r2SCAN, harmonic, at constant volume gives CsRb₁₁(OCN)₁₂ (#5) a harmonic vibrational heat capacity at 298 K calculated with r2SCAN of 883 J/(mol K).

r2SCAN+rVV10 predicts that amorphous Ge37Sb5Se58 (remark: a learned potential made the glass) has a S_vib(300 K) of 4.86 k_B per atom and a zero point energy E_ZP of 26.7 meV atom⁻¹.

r2SCAN predicts that Sc₂Ni₉Sn intermetallic (#123) has a convex hull distance ΔE_hull of 41 meV atom⁻¹, an atomization energy per atom of 4.72 eV/atom, a total DOS at the Fermi energy of 0.72 per eV per atom, a γ_band of 20.4 mJ/(mol K²), a ρ_calc of 8.19 g/cm^3 and a formation energy with SOC of -0.285 eV/atom.

r2SCAN gives HfPdZnAl (F-43m) a convex hull distance ΔE_hull of 79 meV atom⁻¹, an atomization energy per atom of 4.43 eV/atom, a total DOS at the Fermi energy of 0.31 per eV per atom, a γ_band of 2.88 mJ/(mol K²), a ρ_calc of 9.73 g/cm^3 and a formation energy with SOC of -0.546 eV/atom.

r2SCAN gives Ta7Ir6B8 (P6/m) a convex hull distance ΔE_hull of 68 meV atom⁻¹, an atomization energy per atom of 7.75 eV/atom, a total DOS at the Fermi energy of 0.34 per eV per atom, a γ_band of 16.6 mJ/(mol K²), a ρ_calc of 16.67 g/cm^3 and a formation energy with SOC of -0.703 eV/atom.

PBEsol+DMFT gives CoNi4 (Immm) a Sommerfeld parameter γ of 110.50 mJ/(mol K²).

PBEsol+DMFT predicts that La₂Co₅PtAl₄ intermetallic (#65) has a Sommerfeld parameter γ of 43.37 mJ/(mol K²).

r2SCAN predicts that Sr4Pd2Ag3 (C2/m) has a convex hull distance ΔE_hull of 93 meV atom⁻¹, an atomization energy per atom of 3.01 eV/atom, a total DOS at the Fermi energy of 0.50 per eV per atom, a γ_band of 10.53 mJ/(mol K²) and a ρ_calc of 5.76 g/cm^3.

a learned potential, quasi-harmonic to first order, at constant pressure, without any electrons' part, on a structure that the potential relaxed and DFT didn't predicts that D022 TaNi₃ (#139) has a heat capacity at constant pressure at 300 K by a learned potential of 94.4 J/(mol K).

PBEsol+DMFT predicts that Ni₃Co₄Ga intermetallic (#123) has a Sommerfeld parameter γ of 108.00 mJ/(mol K²).

r2SCAN predicts that Ti8MnGe2 (Immm) has a convex hull distance ΔE_hull of 80 meV atom⁻¹, an atomization energy per atom of 4.71 eV/atom, a total DOS at the Fermi energy of 0.65 per eV per atom, a γ_band of 16.8 mJ/(mol K²) and a ρ_calc of 5.53 g/cm^3.

PBEsol+DMFT gives LuRhIn5 (P4/mmm) a Sommerfeld parameter γ of 5.348 mJ/(mol K²).

r2SCAN+rVV10, harmonic, at constant volume predicts that Cd₆InSb₄I₃ (#146) has a harmonic vibrational heat capacity at 298 K calculated with r2SCAN of 342 J/(mol K).

PBEsol predicts that silver bismuth telluride (AgBiTe₂) (#166) has a softest optical mode frequency at q = 0 (negative if unstable) of 62.21 cm^-1, a mean linear thermal expansivity at room temperature of 18.47 10⁻⁶/K, a mean Gruneisen parameter ⟨γ⟩ (300 K) of 2.238, a heat capacity C_p at room temperature of 102.76 J/(mol K) and an entropy (298.15 K) of 206.84 J/(mol K). Experiment gives AgBiTe2 (phase not stated) a linear thermal expansion coefficient of 25 10⁻⁶/K (below 120 C, room-temperature phase).

PBEsol+DMFT gives Ni₃Ag intermetallic (#139) a Sommerfeld parameter γ of 71.92 mJ/(mol K²).

PBEsol+DMFT predicts that Sc₂TiCo₃ intermetallic (#10) has a Sommerfeld parameter γ of 19.386 mJ/(mol K²).

r2SCAN predicts that calcium magnesium ruthenium germanide (CaMgRu₂Ge₂) (#99) has a convex hull distance ΔE_hull of 16 meV atom⁻¹, an atomization energy per atom of 4.51 eV/atom, a total DOS at the Fermi energy of 0.40 per eV per atom, a γ_band of 5.58 mJ/(mol K²) and a ρ_calc of 6.02 g/cm^3.

r2SCAN gives FeNi₆Zn intermetallic (#123) a convex hull distance ΔE_hull of 2 meV atom⁻¹, an atomization energy per atom of 4.39 eV/atom, a total DOS at the Fermi energy of 0.49 per eV per atom, a γ_band of 9.28 mJ/(mol K²) and a ρ_calc of 9.00 g/cm^3.

r2SCAN gives Ca2IrZn3Ga4 (P-4m2) a convex hull distance ΔE_hull of 65 meV atom⁻¹, an atomization energy per atom of 3.14 eV/atom, a total DOS at the Fermi energy of 0.38 per eV per atom, a γ_band of 8.9 mJ/(mol K²), a ρ_calc of 6.71 g/cm^3 and a formation energy with SOC of -0.433 eV/atom.

r2SCAN predicts that AgV4S8 (F-43m) has a convex hull distance ΔE_hull of 32 meV atom⁻¹, an atomization energy per atom of 4.43 eV/atom, a total DOS at the Fermi energy of 0.74 per eV per atom, a γ_band of 22.8 mJ/(mol K²) and a ρ_calc of 3.95 g/cm^3.

PBEsol+DMFT predicts that niobium sulfide (NbS₂) (#166) has a Sommerfeld parameter γ of 5.109 mJ/(mol K²). Experiment gives NbS2 (2H, P63/mmc) a Sommerfeld coefficient of 18 mJ/(mol K²) (approximate value).

r2SCAN+rVV10 predicts that Sr₆RhPt intermetallic (#38) has a convex hull distance ΔE_hull of 18 meV atom⁻¹, an atomization energy per atom of 3.28 eV/atom, a total DOS at the Fermi energy of 0.60 per eV per atom, a γ_band of 11.20 mJ/(mol K²), a ρ_calc of 4.62 g/cm^3 and a formation energy with SOC of -0.315 eV/atom.

r2SCAN gives zirconium cobalt phosphide (ZrCoP) (#194) a convex hull distance ΔE_hull of 55 meV atom⁻¹, an atomization energy per atom of 5.69 eV/atom, a total DOS at the Fermi energy of 0.62 per eV per atom, a γ_band of 4.38 mJ/(mol K²) and a ρ_calc of 6.86 g/cm^3.

r2SCAN, harmonic, at constant volume gives strontium zinc silicide (Sr₂ZnSi₃) (#69) a harmonic vibrational heat capacity at 298 K calculated with r2SCAN of 136.8 J/(mol K).